According to DFT (r2SCAN), BaAu6Al (No. 123) has an electric field gradient V_zz at Ba of 3.79 ×10²¹ V/m², a (V_xx − V_yy)/V_zz at the Ba site of 0.00, a magnitude of the Ba quadrupole coupling constant of 21.6 MHz, a highest zero-field quadrupole resonance frequency of the Ba nuclei of 10.8 MHz, an electric field gradient V_zz at Al of 0.04 ×10²¹ V/m² and a (V_xx − V_yy)/V_zz at the Al site of 0.00.

At the r²SCAN+U level, YMnW2O8 (P-1) shows a mean atoms-in-molecules (AIM) basin volume for Y of 12.2 Å^3, a mean atoms-in-molecules (AIM) basin volume for Mn of 10.4 Å^3, a mean atoms-in-molecules (AIM) basin volume for W of 9.5 Å^3 and a mean atoms-in-molecules (AIM) basin volume for O of 13.0 Å^3.

According to DFT (r2SCAN), LaNb2Ru2 (No. 139) has an absorption cross section per unit volume of a small sphere in water from 400 to 700 nm of 9.8 μm²/μm³ and an absorption cross section per unit volume of a small sphere in water from 700 to 1350 nm of 5.0 μm²/μm³.

According to rigid-ion Morse (force field), Ba2Sn3O8 (No. 12) has a minimum optical phonon frequency ω_min at the Γ point (imaginary modes negative) of 81.81 cm⁻¹.

At the DFT (r2SCAN) level, Ni2MnAl (I4/mmm) shows a resistivity × MFP, worst axis of 11.3 ×10⁻¹⁶ Ω m² and a current spin polarisation P of 63 %.

At the DFT (r2SCAN) level, WPdAu (P4/nmm) shows a plasma frequency ω_p of 5.99 eV, an rms Fermi velocity ⟨v_F²⟩^(1/2) of 7.03 ×10⁵ m/s, a ρ·λ of 11.3 ×10⁻¹⁶ Ω m², a min. plasma freq. of 3.98 eV, a plasma frequency along the direction where it is highest of 6.78 eV and a ρλ product along the best axis of 8.84 ×10⁻¹⁶ Ω m².

At the r²SCAN+rVV10 level, C6H14O9 (No. 15) shows a convex hull distance ΔE_hull of 511 meV/atom, an atomization energy per atom of 4.01 eV per atom and a density of 1.69 g/cm3.

At the DFT (r2SCAN) level, Ti2FeIr2PtAl2 (No. 115) shows a density of states N(E) averaged over approximately E_F ± 0.2 eV of 0.317 states/eV per atom, a spin polarisation in the vicinity of the Fermi level of 44.19 % and a largest single-site spin moment (m_max) of 1.448 μ_B.